DFT results

Sr2ZnWO6 in P2_1/c, No. 14
functional: DFT (PBE)
unit cell volume: 259.1 Å³
number of atoms in the cell: 20

Ba6O3NF2 in C2/m, No. 12
functional: r2SCAN meta-GGA
unit cell volume (24 atoms): 521.5 Å³

Ag2HgI2 in R-3m, No. 166
functional: optB86b-vdW
unit cell volume (hexagonal axes): 554.7 Å³
number of formula units Z: 3
volume per atom: 36.98 Å³

CsK2NpO4 in C2/m, No. 12
functional: r2SCAN+U
unit cell volume: 322.9 Å³
number of atoms in the cell: 16

Ta2MoSe4Te2 in P3m1
functional: r2SCAN+rVV10
unit cell volume (9 atoms): 216.5 Å³
volume per atom: 24.06 Å³

Pt2WO5 in Cm, No. 8
functional: r2SCAN meta-GGA
unit cell volume: 2192 Å³
number of atoms in the cell: 160

Zr4Co7Ge6 in Im-3m, No. 229
functional: PET-OMat-S (machine-learned potential)
unit cell volume: 490.6 Å³
number of atoms in the cell: 34

Mn3HgSe2Te2 in P3m1
functional: HSE06 hybrid DFT
remark: not the ground state
unit cell volume: 241.2 Å³
number of formula units Z: 1

LaSi2 in P4_2/mmc, No. 131
functional: r2SCAN meta-GGA
unit cell volume (Z = 4): 260.9 Å³

BiSb3STe5 in Pm
functional: rev-vdW-DF2
unit cell volume (10 atoms): 329.2 Å³
volume per atom: 32.92 Å³

C18H15ISn in P-1
functional: r2SCAN+rVV10
unit cell volume (Z = 2): 805.0 Å³
volume per atom: 11.50 Å³

SiTe in Cmc2_1, No. 36
functional: HSE06+D3
unit cell volume (Z = 4): 211.6 Å³

RhPS in P213
functional: r2SCAN meta-GGA
unit cell volume: 181.8 Å³
number of atoms in the cell: 12

Na2LiP in F-43m
functional: r2SCAN meta-GGA
unit cell volume (Z = 4): 287.5 Å³
volume per atom: 17.97 Å³

Pt2Al9 in P2_1/c, No. 14
functional: DFT (PBEsol)
unit cell volume (Z = 2): 358.6 Å³
volume per atom: 16.30 Å³

PbGeAs2 in R3m
functional: rev-vdW-DF2
unit cell volume (hexagonal axes, 12 atoms): 366.7 Å³

GaScN2 in P-4m2, No. 115
functional: SCAN
unit cell volume: 51.71 Å³
number of formula units Z: 1

BiPtRhIrO6 in Cccm
functional: r2SCAN meta-GGA
unit cell volume: 482.8 Å³
number of atoms in the cell: 40
volume per atom: 12.07 Å³

anti-CdCl2-type Cs2O
functional: DFT (PBEsol)
unit cell volume (hexagonal axes, 9 atoms): 304.5 Å³

KFeHf2O6 in Amm2, No. 38
functional: r2SCAN meta-GGA
remark: not the ground state
unit cell volume: 275.8 Å³
number of formula units Z: 2

BaGaBi2 in Cccm
functional: r2SCAN+rVV10
unit cell volume: 519.8 Å³
number of formula units Z: 4

SrLa2Co2ThO8 in P4/nbm, No. 125
functional: HSE06 hybrid DFT
unit cell volume (Z = 2): 398.7 Å³

W2CoPtNi2 in P4mm, No. 99
functional: DFT-LDA
unit cell volume (6 atoms): 75.35 Å³

CaRhPtO6 in P312, No. 149
functional: HSE06 hybrid DFT
unit cell volume (9 atoms): 114.9 Å³